First-principles data

Co2 Ga4 Ir1 Pd1 (C2/m), C2/m-type ordering
functional: SevenNet-0 (machine-learned potential)
remark: doubtful: the cells may differ in a second way, such as a distortion that only some of them made, so their differences needn't come from the stated change
total-energy difference E − E(ordered R-3m): -0.703 meV/atom